{"compound": "Bi3In5S12", "space_group": "C2/m", "method": "DFT (r2SCAN)", "average longitudinal optical (LO) phonon energy [meV]": 25}
{"compound": "barium calcium antimonide BaCa2Sb2", "space_group": "P-3m1", "method": "r2SCAN+rVV10 and r2SCAN", "average longitudinal optical (LO) phonon energy [meV]": 19}
{"compound": "ScSbO4", "space_group": "Cmmm", "method": "DFT (r2SCAN)", "average longitudinal optical (LO) phonon energy [meV]": 80}
{"compound": "Y2Pd2O5", "space_group": "P42/m", "method": "DFT (r2SCAN)", "average longitudinal optical (LO) phonon energy [meV]": 45}
{"compound": "pyrochlore Pt2In2O7", "method": "DFT (r2SCAN)", "average longitudinal optical (LO) phonon energy [meV]": 39}
{"compound": "Ba3AlS4Cl", "space_group": "Pnma", "method": "r2SCAN+rVV10 and r2SCAN", "average longitudinal optical (LO) phonon energy [meV]": 28}
{"compound": "PtGaTaO6", "space_group": "P42nm", "method": "DFT (r2SCAN)", "average longitudinal optical (LO) phonon energy [meV]": 69}
{"compound": "PdSe6Br2", "space_group": "P-1", "method": "r2SCAN+rVV10 and r2SCAN", "average longitudinal optical (LO) phonon energy [meV]": 12}